Simulation summary

r2SCAN+rVV10 gives TlGe2Se4 (Cm) an average net Bader charge per Tl atom of 0.60 e, an average net Bader charge per Ge atom of 0.93 e and an average net Bader charge per Se atom of -0.62 e. HSE06 gives rhombohedral Al₅N₃PAs (R3m, rhombohedral) (at 15 GPa) a calculated energy gap of 0.0 eV.